When CdZn3Se3Te (P3m1) (+1.5% uniaxial strain along [11-20], other dimensions held) is calculated with Stillinger-Weber (force field), the lowest optical phonon at the zone centre (negative if imaginary) is 44.36 cm⁻¹.
We ran MACE-MPA-0 (machine-learned potential) on tetragonal Mg₂Y₃Lu (P4/mmm) and found that its lowest optical phonon at the zone centre (negative if imaginary) is 57.44 cm⁻¹.
We ran GGA-PBEsol on orthorhombic Zr₃Mg (Pmmm) and found that its lowest optical phonon at the zone centre (negative if imaginary) is 104.3 cm⁻¹.
We ran r²SCAN on Hf2RhAu3 (P4mm) (-1% uniaxial strain along [110]) and found that its lowest optical phonon at the zone centre (negative if imaginary) is 67.94 cm⁻¹.
When orthorhombic ZrMoSi (Fmmm) is calculated with GGA-PBEsol, the lowest optical phonon at the zone centre (negative if imaginary) is 133.6 cm⁻¹, the electron-phonon coupling constant λ is 0.543 and the electrons' mean free path at 300 K is 3.172 nm.
When cubic RbCs₂Bi (Fm3̄m) is calculated with PET-OMAD-S (machine-learned potential), the lowest optical phonon at the zone centre (negative if imaginary) is 32.66 cm⁻¹.
We ran rVV10 on TeSe3O8 (Ama2) and found that its lowest optical phonon at the zone centre (negative if imaginary) is -29.72 cm⁻¹.
When tetragonal Mo₃GeSi₂ (P4/mmm) is calculated with GGA-PBEsol, the lowest optical phonon at the zone centre (negative if imaginary) is 64.00 cm⁻¹.
When tetragonal PdAuAgIn (I4̄m2) (under biaxial strain of -3.6% in the (100) plane) is calculated with GGA-PBEsol, the lowest optical phonon at the zone centre (negative if imaginary) is 102.4 cm⁻¹.
When trigonal TiSi₂Se₆ (P3̄1m) is calculated with HSE, the lowest optical phonon at the zone centre (negative if imaginary) is 83.13 cm⁻¹.
When orthorhombic Sc₆AlN₇ (Immm) (under biaxial strain of +1.6% in the (001) plane) is calculated with GGA-PBEsol, the lowest optical phonon at the zone centre (negative if imaginary) is -114.4 cm⁻¹.
We ran GGA-PBEsol on rhombohedral NaLiSn₂Br₆ (R3) (same cell size and shape as NaLiSn₂Cl₆) and found that its lowest optical phonon at the zone centre (negative if imaginary) is 43.29 cm⁻¹.
We ran PET-OMAD-S (machine-learned potential) on tetragonal ZnV₂Ga₄ (I4/mmm) and found that its lowest optical phonon at the zone centre (negative if imaginary) is -52.72 cm⁻¹.
We ran SevenNet-0 (machine-learned potential) on tetragonal RuRhAu₂ (I4̄m2) and found that its lowest optical phonon at the zone centre (negative if imaginary) is -81.49 cm⁻¹.
When cubic GeF₄ (I4̄3m) (P = 1 GPa) is calculated with MACE-MPA-0+D3(BJ) (machine-learned potential), the lowest optical phonon at the zone centre (negative if imaginary) is 111.3 cm⁻¹.
We ran r²SCAN on orthorhombic Sr₅Se₄Te (Immm) (under uniaxial strain of +2.4% in the [001] direction) and found that its lowest optical phonon at the zone centre (negative if imaginary) is 59.14 cm⁻¹, its mean electronic relative permittivity is 4.817 and its long-wavelength refractive index (mean over directions) is 2.195.
We ran GGA-PBEsol on monoclinic In₂Al₂NAs₃ (Cm) and found that its lowest optical phonon at the zone centre (negative if imaginary) is 42.86 cm⁻¹.
When CsKBiF6 (P3m1) is calculated with SevenNet-0 (machine-learned potential), the lowest optical phonon at the zone centre (negative if imaginary) is -42.49 cm⁻¹.
We ran MACE-MPA-0 (machine-learned potential) on cubic W₃Ir (Pm3̄n) and found that its lowest optical phonon at the zone centre (negative if imaginary) is -39.63 cm⁻¹.
We ran GFN1-xTB (tight binding) on Pb3ZnSe2Te2 (R3m) and found that its lowest optical phonon at the zone centre (negative if imaginary) is 28.47 cm⁻¹.
We ran GGA-PBEsol on orthorhombic YCoAl₂ (Cmcm) (under uniaxial strain of +1.5% in the [100] direction) and found that its lowest optical phonon at the zone centre (negative if imaginary) is 119.1 cm⁻¹.
We ran PET-MAD-S 1.6 (machine-learned potential) on cubic RbCdIrH₆ (F4̄3m) and found that its lowest optical phonon at the zone centre (negative if imaginary) is -167.8 cm⁻¹.
When Ti2Rh2AsP (P-4m2) is calculated with HSE, the lowest optical phonon at the zone centre (negative if imaginary) is 150.4 cm⁻¹.
When orthorhombic TaNbBi₂ (Pmm2) is calculated with GGA-PBEsol, the lowest optical phonon at the zone centre (negative if imaginary) is 40.12 cm⁻¹.
We ran r²SCAN on tetragonal Cu₂InAlTe₄ (I4̄) and found that its lowest optical phonon at the zone centre (negative if imaginary) is 55.79 cm⁻¹, its mean lattice thermal conductivity at 300 K is 7.628 W/(m K), its lattice thermal conductivity across the c axis at 300 K is 7.774 W/(m K), its lattice thermal conductivity along the c axis at 300 K is 7.336 W/(m K) and its mean lattice thermal conductivity at 300 K with a single isotope of each element is 7.750 W/(m K).
When hexagonal Ta₂Nb₃C₂N₃ (P6̄m2) is calculated with MACE-MPA-0 (machine-learned potential), the lowest optical phonon at the zone centre (negative if imaginary) is 59.80 cm⁻¹.
When rhombohedral Mg₂CdHg₄S₇ (R3m) (under biaxial strain of +0.5% in the (0001) plane) is calculated with r²SCAN, the lowest optical phonon at the zone centre (negative if imaginary) is 16.98 cm⁻¹.
We ran HISS on rhombohedral ZnScS₂ (R3̄m) and found that its lowest optical phonon at the zone centre (negative if imaginary) is 70.46 cm⁻¹.
In the lab, SnO2 (P42/mnm) shows a thermal conductivity of 30.4 W/(m K) (328 K), a thermal conductivity of 55 W/(m K) (rutile, in the basal plane) and a thermal conductivity of 51.4 W/(m K) (tetragonal, single crystal, along c, 298 K, laser flash). We ran r²SCAN on rutile SnO₂ and found that its lowest optical phonon at the zone centre (negative if imaginary) is 118.4 cm⁻¹, its mean lattice thermal conductivity at 300 K is 46.27 W/(m K), its lattice thermal conductivity across the c axis at 300 K is 38.86 W/(m K), its lattice thermal conductivity along the c axis at 300 K is 61.09 W/(m K) and its mean lattice thermal conductivity at 300 K with a single isotope of each element is 49.05 W/(m K).
When tetragonal In₂GaAsBi₂ (I4̄m2) (same cell size and shape as In₂GaAsSb₂) is calculated with GGA-PBEsol, the lowest optical phonon at the zone centre (negative if imaginary) is 16.31 cm⁻¹.
We ran HSE on LaPtGe3 (I4mm) (+3% uniaxial strain along [001]) and found that its lowest optical phonon at the zone centre (negative if imaginary) is 77.26 cm⁻¹.
We ran r²SCAN on orthorhombic MnPt₅ (Cmmm) (under biaxial strain of +2% in the (010) plane) and found that its lowest optical phonon at the zone centre (negative if imaginary) is 94.65 cm⁻¹.